Simulation summary

the Ni-Cu-Sn compound NiCu2Sn (P4/mmm, tetragonal) was studied in r2SCAN-L, where its unit cell volume equals 54.85 Å³, its number of atoms in the cell equals 4 and its volume per atom equals 13.71 Å³.
Nb2WMoSe8 (Pmm2) was studied in r2SCAN+D3(BJ), where its unit cell volume equals 255.4 Å³ and its number of formula units Z equals 1.